Simulation summary

crystal & symmetry & method & result \\
\hline
cubic Ba2CaO6Rh & Fm-3m & r²SCAN + SOC & MAE per unit volume 0.25 MJ/m³; MAE 0.23 meV per magnetic atom \\
Fe3Co4 & Cm & r²SCAN + SOC & MAE per unit volume 0.064 MJ/m³; MAE 0.0045 meV per magnetic atom; spin magnetization 2.37 T \\
hexagonal Bi2FeHf3Sc3 & P-62m & r²SCAN + SOC & MAE per unit volume -0.55 MJ/m³; MAE -0.70 meV per magnetic atom; spin magnetization 0.18 T \\
Mn4ZnInC2 & P-6m2 & r²SCAN + SOC & MAE per unit volume 0.88 MJ/m³; MAE 0.13 meV per magnetic atom \\